Computed values

compound & symmetry & method & result \\
\hline
Al3Ga2Sr3 & No. 194 & DFT (r2SCAN) & colour CIELAB (L*) 79; colour CIELAB (a*) -1; colour CIELAB (b*) 3; colour CIELAB (C*) 3 \\
AlZn3La12 & No. 123 & r²SCAN+SOC & density of states within about 0.4 eV of the Fermi level 1.197 states/eV per atom \\